formula  space group  functional  absorption of a small sphere in water (400 to 700 nm) [μm²/μm³]  absorption of a small sphere in water (700 to 1350 nm) [μm²/μm³]
tetragonal SrMg2Rh2B  P4/mmm  DFT (r2SCAN)  18  10